r2SCAN+U run on F5 Fe1 Sr1 (space group C2/c) finished: stiffness matrix element C44 = 35.2 GPa, stiffness matrix element C55 = 48.7 GPa, stiffness matrix element C66 = 15.5 GPa, stiffness matrix element C15 = 50.7 GPa, stiffness matrix element C25 = -17.6 GPa, stiffness matrix element C35 = -22.5 GPa
r2SCAN+rVV10 run on C14H14ClN (space group P-1) finished: stiffness matrix element C11 = 19.5 GPa, stiffness matrix element C12 = 6.9 GPa, stiffness matrix element C13 = 9.9 GPa, stiffness matrix element C22 = 19.8 GPa, stiffness matrix element C23 = 5.0 GPa, stiffness matrix element C33 = 29.2 GPa
r2SCAN+rVV10 run on Ba5Cd2Sb4O2 (space group C2/m) finished: stiffness matrix element C11 = 73.3 GPa, stiffness matrix element C12 = 33.8 GPa, stiffness matrix element C13 = 19.7 GPa, stiffness matrix element C22 = 87.8 GPa, stiffness matrix element C23 = 40.2 GPa, stiffness matrix element C33 = 66.1 GPa
DFT (r2SCAN) run on Co2 P1 S3 (space group P2₁) finished: stiffness matrix element C44 = 89.8 GPa, stiffness matrix element C55 = 89.7 GPa, stiffness matrix element C66 = 92.1 GPa, stiffness matrix element C15 = 5.7 GPa, stiffness matrix element C25 = -19.6 GPa, stiffness matrix element C35 = 22.0 GPa
DFT (r2SCAN) run on Cu6 Mg1 Sc5 (space group Immm) finished: stiffness matrix element C11 = 148 GPa, stiffness matrix element C12 = 69.2 GPa, stiffness matrix element C13 = 51.7 GPa, stiffness matrix element C22 = 129 GPa, stiffness matrix element C23 = 68.0 GPa, stiffness matrix element C33 = 151 GPa
DFT (r2SCAN) run on YAs3O9 (space group Cc) finished: stiffness matrix element C11 = 76.2 GPa, stiffness matrix element C12 = 23.2 GPa, stiffness matrix element C13 = 12.9 GPa, stiffness matrix element C22 = 56.7 GPa, stiffness matrix element C23 = 21.0 GPa, stiffness matrix element C33 = 39.8 GPa
DFT (r2SCAN) run on Hf1 O4 Zr1 (space group Cmmm) finished: stiffness matrix element C11 = 446 GPa, stiffness matrix element C12 = 22.7 GPa, stiffness matrix element C13 = 154 GPa, stiffness matrix element C22 = 438 GPa, stiffness matrix element C23 = 150 GPa, stiffness matrix element C33 = 477 GPa
r2SCAN+rVV10 run on Br1 Cl4 K5 (space group C2/m) finished: stiffness matrix element C11 = 29.3 GPa, stiffness matrix element C12 = 18.7 GPa, stiffness matrix element C13 = 12.5 GPa, stiffness matrix element C22 = 33.8 GPa, stiffness matrix element C23 = 8.2 GPa, stiffness matrix element C33 = 39.7 GPa